DFT results

Compound & Symmetry & Theory & Result & observed \\
\hline
YScAl2 & Fm-3m & r²SCAN & E_above_hull 53 meV per atom; cohesion energy 4.26 eV/atom; density of states at the Fermi energy 0.32 per eV per atom; γ_band 3.04 mJ/(mol K²); volumetric mass density 3.67 g cm⁻³ & - \\
Ag2CdO4 & I4_1/amd & r²SCAN & S_vib(50 K) 21.0 J/(mol K); S_vib(100 K) 56.7 J/(mol K); S_vib(200 K) 119.7 J/(mol K); S_vib(298 K) 170.8 J/(mol K); S_vib(600 K) 278.6 J/(mol K); S_vib(1000 K) 364.0 J/(mol K) & - \\
VNiIr & Cm & r²SCAN & E_above_hull 36 meV per atom; cohesion energy 5.87 eV/atom; density of states at the Fermi energy 0.72 per eV per atom; γ_band 5.07 mJ/(mol K²); volumetric mass density 13.28 g cm⁻³; formation enthalpy with spin-orbit coupling -0.389 eV/atom & - \\
Ti2AuGa3 & Imm2 & r²SCAN & E_above_hull 56 meV per atom; cohesion energy 3.98 eV/atom; density of states at the Fermi energy 0.31 per eV per atom; γ_band 4.44 mJ/(mol K²); volumetric mass density 8.75 g cm⁻³; formation enthalpy with spin-orbit coupling -0.445 eV/atom & - \\
MnIrZn2 & I4/mmm & r²SCAN & E_above_hull 0.0 meV per atom; cohesion energy 3.66 eV/atom; density of states at the Fermi energy 0.33 per eV per atom; γ_band 3.16 mJ/(mol K²); volumetric mass density 11.37 g cm⁻³; formation enthalpy with spin-orbit coupling -0.328 eV/atom & - \\
Na2Co(HPO3)2 & P2_12_12_1 & r2SCAN+U & S_vib(50 K) 17 J/(mol K); S_vib(100 K) 65 J/(mol K); S_vib(200 K) 160 J/(mol K); S_vib(298 K) 235 J/(mol K); S_vib(600 K) 402 J/(mol K); S_vib(1000 K) 546 J/(mol K) & - \\
TaV2Si6 & C222 & PBEsol+DMFT & Sommerfeld constant 14.598 mJ/(mol K²) & - \\
VMoP2 & P63/mmc & PBEsol+DMFT & Sommerfeld constant 7.212 mJ/(mol K²) & - \\
NiZr6N4 & Cmcm & r²SCAN & E_above_hull 0.0 meV per atom; cohesion energy 6.81 eV/atom; density of states at the Fermi energy 0.45 per eV per atom; γ_band 11.7 mJ/(mol K²); volumetric mass density 7.17 g cm⁻³ & - \\
Sr2TiNbO6 & C2/m & PBEsol+DMFT & Sommerfeld constant 8.03 mJ/(mol K²) & - \\
Ag2Cr3TaS8 & P222_1 & r²SCAN & E_above_hull 14 meV per atom; cohesion energy 4.29 eV/atom; density of states at the Fermi energy 0.12 per eV per atom; γ_band 4.1 mJ/(mol K²); volumetric mass density 4.97 g cm⁻³; formation enthalpy with spin-orbit coupling -0.875 eV/atom & - \\
SrRuO4 & I4_1/a & a learned potential, harmonic, at constant volume, without any electrons' part, on a structure that the potential relaxed and DFT didn't & harmonic phonon heat capacity at 298 K calculated with a machine-learned potential 118.8 J/(mol K) & - \\
CaCuAs & P6_3/mmc & r²SCAN & S_vib(50 K) 9.3 J/(mol K); S_vib(100 K) 34.5 J/(mol K); S_vib(200 K) 75.9 J/(mol K); S_vib(298 K) 103.5 J/(mol K); S_vib(600 K) 154.5 J/(mol K); S_vib(1000 K) 192.3 J/(mol K) & - \\
BaGa4Ge3 & P4/mmm & r²SCAN & E_above_hull 121 meV per atom; cohesion energy 3.33 eV/atom; density of states at the Fermi energy 0.28 per eV per atom; γ_band 5.28 mJ/(mol K²); volumetric mass density 6.03 g cm⁻³ & - \\
NbPt6Ga & P4/mmm & r2SCAN, harmonic, at constant volume & constant-volume heat capacity at 298 K (r2SCAN, harmonic approximation) 193.6 J/(mol K) & - \\
Re3As7 & Im-3m & r²SCAN & S_vib(50 K) 21 J/(mol K); S_vib(100 K) 91 J/(mol K); S_vib(200 K) 220 J/(mol K); S_vib(298 K) 310 J/(mol K); S_vib(600 K) 478 J/(mol K); S_vib(1000 K) 604 J/(mol K) & standard entropy = 336.81 J/(mol K) (single crystal, 298.15 K) \\
Mn3Pd12Ge & P4/mmm & r²SCAN & E_above_hull 29 meV per atom; cohesion energy 4.28 eV/atom; density of states at the Fermi energy 0.77 per eV per atom; γ_band 29.1 mJ/(mol K²); volumetric mass density 10.6 g cm⁻³ & - \\
MgB4 & Pnma & r2SCAN, harmonic & upper edge divided by lower edge of the lowest-frequency gap in the r2SCAN phonon spectrum (set to 1 without a gap) 1.07; zero-point energy (r2SCAN) 110.3 meV per atom; vibrational contribution to the entropy at 298 K using the r²SCAN functional 49.5 J/(mol K) & standard entropy = 51.87 J/(mol K) (298 K) \\
ZnVSF5 & P-1 & r2SCAN+U & isochoric molar heat capacity at 50 K 42.4 J/(mol K); isochoric molar heat capacity at 100 K 87.2 J/(mol K); isochoric molar heat capacity at 200 K 142.4 J/(mol K); isochoric molar heat capacity at 298 K 167.2 J/(mol K); isochoric molar heat capacity at 600 K 190.4 J/(mol K); isochoric molar heat capacity at 1000 K 196.0 J/(mol K) & - \\
Ba3Ca2As4 & C2/m & r2SCAN+rVV10 & E_above_hull 51 meV per atom; cohesion energy 3.92 eV/atom; density of states at the Fermi energy 0.03 per eV per atom; γ_band 0.63 mJ/(mol K²); volumetric mass density 4.53 g cm⁻³ & - \\
TiCo7Ni & Imm2 & PBEsol+DMFT & Sommerfeld constant 99.09 mJ/(mol K²) & - \\
Ba3Mg7Al2 & R-3m & r²SCAN & E_above_hull 62 meV per atom; cohesion energy 2.19 eV/atom; density of states at the Fermi energy 0.63 per eV per atom; γ_band 17.8 mJ/(mol K²); volumetric mass density 2.93 g cm⁻³ & - \\
La3Rh3Ga8 & Immm & r²SCAN & E_above_hull 69 meV per atom; cohesion energy 4.40 eV/atom; density of states at the Fermi energy 0.60 per eV per atom; γ_band 19.7 mJ/(mol K²); volumetric mass density 7.90 g cm⁻³ & - \\
BiSc3Te2 & Cmcm & r2SCAN+rVV10, harmonic, at constant volume & constant-volume heat capacity at 298 K (r2SCAN, harmonic approximation) 143.4 J/(mol K) & - \\